| formula | space group | method | energy gain ΔE of the lowest spin order identified, collinear or noncollinear, vs. the candidate's own order [meV per magnetic atom] | noncollinear stabilization energy with the crystal structure held fixed [meV per magnetic atom] | energy gain of noncollinear order over the lowest collinear state [meV per magnetic atom] | stabilisation energy of non-coplanar magnetic order with respect to the lowest-energy planar or collinear order [meV per magnetic atom] | energy of the FM state above the lowest magnetic order (collinear or noncollinear) [meV per magnetic atom] | net magnetization μ₀M with unconstrained spin directions [T] |
|---|---|---|---|---|---|---|---|---|
| CaFeSi2O6 | C2/c | r2SCAN+U | 0.0 | 0.0 | 0.0 | 0.0 | 2 | 0.00 |